At the DFT-r2SCAN level, SrAgScSe3 [P21/m] shows a V_zz at the Sc nucleus of -1.24 ×10²¹ V/m², a scandium electric field gradient (EFG) asymmetry parameter of 0.74, an abs(C_Q) for Sc of 6.58 MHz and a position of the highest-frequency peak in the scandium NQR spectrum of 1.33 MHz.

According to DFT-r2SCAN, Sr5Nb5O17 [Pnnm] (remark: has imaginary modes; without LO-TO splitting) has a highest-frequency Γ mode without LO–TO splitting of 847 cm^-1.

According to r²SCAN+U, CsNi(CO3)2 [C2/c] has a calculated bandgap energy of 0.00 eV.

According to r²SCAN+SOC, negative charge carriers (e⁻) in BaCu2F8 [C2] (remark: The undoped crystal's own electrons and holes change the coefficient by 10 μV/K or more up to 10¹⁹ per cm³ at 900 K, and the second set's often at heavier doping and lower temperature too. Those values hang on the gap, and on giving electrons and holes the same relaxation time. r2SCAN usually makes a gap too narrow. HSE06 gives these bands a gap of 3.42 eV; The electrons are so heavy that they may hop rather than move in bands, which the calculation assumes) has a thermopower at 900 K for a doping level of 1e+18 cm⁻³ of -42 μV K⁻¹, a thermopower at 900 K for a doping level of 1e+19 cm⁻³ of -602 μV K⁻¹, a thermopower at 900 K for a doping level of 1e+20 cm⁻³ of -452 μV K⁻¹ and a thermopower at 900 K for a doping level of 1e+21 cm⁻³ of -252 μV K⁻¹.

According to r²SCAN+rVV10, the tetragonal YSi2(001)/rock-salt LiI(100) interface has a d_min (film–substrate) of 3.41 angstrom and a dipole-induced potential shift at the interface of 0.47 eV.

At the DFT-r2SCAN level, Ba3Lu2Se6 [I4/mmm] shows an electron band mass of 0.84 m_e.

According to HSEsol, the (001) Mo2IrNiGe2 surface [P-4m2] (d_slab = 18.9 Å) has a DOS near E_F (about ±0.2 eV) of 0.376 states/eV per atom, a spin polarization ratio near the Fermi energy of 13.11 % and a maximum spin magnetic moment on a single atom of 1.069 Bohr magnetons.

According to r²SCAN+rVV10, C7H7N5O2S [P-1] has a hydrostatic pressure coefficient of the energy gap of -89.7 meV/GPa, a calculated V(dE_g/dV) of 1.12 eV, a calculated volume deformation potential of the minimum direct band gap of 1.31 eV and a bulk modulus −V(∂P/∂V) of 12.5 GPa.

At the DFT-r2SCAN level, LiGd2Ru [Fm-3m] shows an enthalpy of formation of -0.19 eV atom⁻¹.

According to DFT-r2SCAN, Cs2KTbF6 [I4/m] has an atomic volume of 21.1 Å^3/atom.

At the perturbation theory (r²SCAN) level, Zn2SnGeP4 [I-4] shows an optical dielectric constant (AMSET input) of 10.5.

According to r²SCAN with HSE06 band edges, a native Zn interstitial in MgZn2O3 [Imm2] (growth conditions giving the lowest defect formation energy) (remark: further charges may be stable) has an E_form at the VBM (q = +2) of -1.80 eV.